Computed values

| Formula | Space group | Case | Method | Remark | Surface energy per unit area [J/m^2] |
|---|---|---|---|---|---|
| U$_{2}$PdGa$_{3}$ | P6$_{3}$/mmc, #194 | (10$\bar{1}$1) slab | r2SCAN meta-GGA | - | 1.40 |
| Sc$_{5}$Pd$_{2}$Ga$_{5}$ | Immm, #71 | (010) slab | r2SCAN meta-GGA | - | 1.29 |
| Na$_{2}$TeO$_{4}$ (sodium tellurate) | Pbcn, #60 | (110) slab | r2SCAN meta-GGA | - | 0.50 |
| CaAl$_{3}$ | P6$_{3}$/mmc, #194 | (30$\bar{3}$1) slab | r2SCAN+rVV10 | - | 1.07 |
| Mn$_{4}$Co$_{4}$Ni | P$\bar{3}$m1, #164 | (01$\bar{1}$1) slab | r2SCAN meta-GGA | - | 1.85 |
| Cu$_{2}$MgSnTe$_{4}$ | I$\bar{4}$, #82 | (102) slab | r2SCAN+rVV10 | may be polar | 0.53 |
| Ba$_{2}$SnTe$_{2}$S$_{2}$ | P2$_{1}$/m, #11 | (10$\bar{1}$) slab, top layer Ba, then Te | r2SCAN+rVV10 | - | 0.32 |
| MnPSe3 | R-3 | (01-12) surface, ending in P over 2 Se | r2SCAN+rVV10 | - | 0.48 |
| B20 PtGa | - | (210) slab | r2SCAN meta-GGA | - | 1.30 |
| Ta$_{6}$Mo$_{5}$Ni | Immm, #71 | (123) slab, NM calculation | r2SCAN meta-GGA | - | 2.84 |
| CaScBi | I4/mmm | (001) surface | r2SCAN meta-GGA | - | 0.43 |
| BaSeO4 | Pnma | (110) surface | r2SCAN meta-GGA | - | 0.47 |